Au3In (Pmmn) was studied in r²SCAN, where its ρλ along the worst axis equals 10.9 ×10⁻¹⁶ Ω m².

Within PBEsol, La<sub>2</sub>PtGa (P2<sub>1</sub>/m) is found to have a Debye temperature from elastic constants of 129.0 K.

Within a dielectric-dependent hybrid + SOC, β-Ga2O3/β-Al1.25In0.5Ga0.25O3 on β-Al1.25In0.5Ga0.25O3(−201) is found to have a CBO (β-Al<sub>1.25</sub>In<sub>0.5</sub>Ga<sub>0.25</sub>O<sub>3</sub> relative to β-Ga<sub>2</sub>O<sub>3</sub>) of 0.687 eV, a calculated bandgap of β-Ga<sub>2</sub>O<sub>3</sub> of 4.957 eV and a calculated bandgap of β-Al<sub>1.25</sub>In<sub>0.5</sub>Ga<sub>0.25</sub>O<sub>3</sub> of 5.589 eV.

Within HSE06, Ba<sub>6</sub>Y<sub>2</sub>W<sub>3</sub>O<sub>18</sub> (R-3m) is found to have a calculated band gap of 4.1 eV.

C20H24CuN2O4 (P-1) was studied in r2SCAN+rVV10, where its formation energy relative to the convex hull equals 136 meV atom⁻¹, its cohesive energy equals 4.85 eV atom⁻¹ and its ρ<sub>calc</sub> equals 1.63 g/cm³.

Within r²SCAN, Ca<sub>2</sub>SmRh (P3m1) is found to have an average interband ε<sub>2</sub> from 800 to 2500 nm of 27.7, an average 700–1350 nm optical absorption per particle volume for a small spherical nanoparticle in water of 8.0 μm² per μm³ and an average 400–700 nm optical absorption per particle volume for a small spherical nanoparticle in water of 27.2 μm² per μm³.

MnAlO<sub>3</sub> (P-1) (at 600 K) was studied in r2SCAN+U, where its median mean free path Λ of thermal energy carriers equals 19 nm, its κ-weighted median phonon speed equals 4.7 km s⁻¹ and its median phonon lifetime (heat-carrying modes) equals 3.5 ps.

Within r2SCAN with HSE06 band edges, La on the Ba site in barium copper sulfur fluoride (P4/nmm) (in the growth that favours it most) (remark: further charges may be stable) is found to have a formation energy for E<sub>F</sub> in the middle of the band gap of 1.00 eV.

N on the O site in LiCl·H<sub>2</sub>O (Cmcm) was studied in r2SCAN with HSE06 band edges (remark: further charges may be stable), where its ZPL of the conduction-band-to-defect transition (initial charge state 0) equals 3.61 eV, its structural relaxation energy after a defect of charge 0 captures an electron equals 1.26 eV, its mean energy of the phonons coupled to electron capture by a center of charge 0 equals 80 meV, its lower bound on the HR factor for electron capture at charge 0 equals 15.8, its classical energy barrier to non-radiative electron capture by the defect in charge state 0 equals 1.09 eV and its emission peak energy for radiative electron capture in charge state 0 equals 2.35 eV.

dimanganese phosphide (P4/nmm) (on the lattice of Mn2As) was studied in HSE06, where its lowest zone-center optical phonon frequency (negative if imaginary) equals 95.60 1/cm.

Within r²SCAN, Pt<sub>2</sub>NiSi (Fmmm) is found to have a free-carrier plasma frequency of 2.46 eV, a root mean square (RMS) electron velocity on the Fermi surface of 3.50 ×10⁵ m/s, a ρ<sub>0</sub> × λ of 29.6 ×10⁻¹⁶ Ω m², a minimum unscreened plasma frequency of 2.19 eV, a maximum plasma energy ħω_p of 2.67 eV and a ρ<sub>0λ</sub> along the best axis of 25.0 ×10⁻¹⁶ Ω m².

CaAgP(10-10) grown on BaZrO<sub>3</sub>(100) was studied in r2SCAN+rVV10, where its W<sub>sep</sub> equals 1.54 J/m^2, its shortest nearest-neighbor distance across the interface equals 2.33 Å and its interfacial dipole energy equals 0.340 eV.

Within HSE06+D3, AgPd(IO<sub>3</sub>)<sub>3</sub> (P-1) is found to have a unit-cell edge length a of 7.149 Å, a b of 7.985 Å, a c-axis length of 8.599 Å, an α of 62.86 °, a lattice angle β of 76.21 ° and a lattice angle γ of 82.14 °.

Ta<sub>2</sub>CrMn (Fm-3m) was studied in r²SCAN, where its ΔH<sub>f</sub> equals 0.0 eV atom⁻¹.

VCoGe(210) surface (Pnma) (top layer Ge, then V) was studied in r²SCAN, where its mean in-plane tensile surface stress equals 2.0 N/m.

Within r²SCAN, Fe<sub>3</sub>Co(100) surface (P4/mmm) (remark: on the Fe side of (100), next to Fe) is found to have a H<sub>2</sub>O dissociation barrier relative to the adsorbed molecule at the r2SCAN level of 0.48 eV, a H<sub>2</sub>O dissociation barrier starting from the gas-phase molecule at the r2SCAN level of 0.03 eV, a H<sub>2</sub>O dissociated-state energy with the fragments next to each other (r2SCAN meta-GGA) of -1.67 eV and a r2SCAN transition-state energy for H<sub>2</sub>O dissociation of 0.031 eV.